{"formula": "Hf4Zn2In5", "sg": "P2/m", "xc": "HSE", "unit cell volume (11 atoms) [Å³]": 226.4}
{"formula": "Sc2Se3", "sg": "P-31c", "xc": "r²SCAN", "cell volume (Z = 4) [Å³]": 493.2}
{"formula": "Co(OH)2", "sg": "P-3m1", "xc": "HSE", "unit cell volume [Å³]": 41.65, "number of atoms in the cell": 5}
{"formula": "dolomite-type SrMgC2O6", "xc": "LDA", "cell volume (hexagonal axes, 30 atoms) [Å³]": 328.7}
{"formula": "Pb2HfOS3", "sg": "Immm", "xc": "LAK", "volume of the conventional unit cell (Z = 2) [Å³]": 320.4}
{"formula": "Na2LiCrBr6", "sg": "R3", "xc": "r2SCAN+U+rVV10", "unit-cell volume (hexagonal axes) [Å³]": 810.9, "number of atoms in the cell": 30}
{"formula": "Ta2MoN3", "sg": "R32", "xc": "rev-vdW-DF2", "cell volume V (hexagonal axes, 18 atoms) [Å³]": 189.6, "volume per atom [Å³]": 10.53}
{"formula": "Sc4SbGaN2", "sg": "P-6m2", "xc": "PET-OMat-S (machine-learned potential)", "volume of the unit cell (8 atoms) [Å³]": 132.1, "volume per atom [Å³]": 16.52}
{"formula": "ScZrGe2", "sg": "Amm2", "xc": "r2SCAN+rVV10", "conventional cell volume [Å³]": 149.9, "number of formula units Z": 2}
{"formula": "La3Zn22", "sg": "I4_1/amd", "xc": "r²SCAN", "conventional cell volume [Å³]": 1668, "number of atoms in the cell": 100}
{"formula": "MnRu5Al4", "sg": "P4/mmm", "xc": "GGA-PBEsol", "unit cell volume [Å³]": 130.7, "number of atoms in the cell": 10}
{"formula": "Zr6TaRh5", "sg": "Immm", "xc": "r²SCAN", "unit-cell volume (24 atoms) [Å³]": 430.6}
{"formula": "Pd8Cu2Si", "sg": "C2/m", "xc": "r²SCAN", "volume of the unit cell (Z = 2) [Å³]": 317.9, "volume per atom [Å³]": 14.45}
{"formula": "NaBaAs", "sg": "F-43m", "xc": "PBEsol+D3(BJ)", "cell volume [Å³]": 388.3, "number of atoms in the cell": 12}
{"formula": "Pb4GeTe5", "sg": "I4", "xc": "r2SCAN+rVV10", "unit cell volume [Å³]": 658.5, "number of atoms in the cell": 20}
{"formula": "NiPtSi2", "sg": "Pmc2_1", "xc": "r²SCAN", "cell volume [Å³]": 107.6, "number of formula units Z": 2}